Computed values

Compound, Space group, Case, Theory, Remark, Maximum zone-center phonon frequency (no LO-TO splitting) [1/cm]
AlGa2AsSb2, P3m1, +1.5% uniaxial strain along [0001], PBEsol, without LO-TO splitting, 320